PBEsol + spin-orbit coupling gives Ni2SbTe2 (P63/mmc) a room-temperature resistivity of 21 μΩ-cm.
r2SCAN+rVV10 predicts that AgBi5S8 (F-43m) has a mean net atomic charge of Ag from Bader analysis of 0.49 e, a mean net atomic charge of Bi from Bader analysis of 1.38 e and a mean net atomic charge of S from Bader analysis of -0.92 e.
r2SCAN+rVV10 predicts that Sr5Bi3 (P63/mcm) (remark: the magnetic order is undecided) has a largest site-resolved magnetic moment of 0.06 μB, a saturation magnetization of 0.04 T and an abs((N_↑ − N_↓)/(N_↑ + N_↓)) at EF of 27 %.
DFT-PBEsol predicts that ordered Si1.5Ge0.5C3 (Cm) (+1.5% biaxial (100) strain at constant perpendicular cell length) (remark: without LO-TO splitting) has a maximum zone-center phonon frequency (no LO-TO splitting) of 925 cm^-1.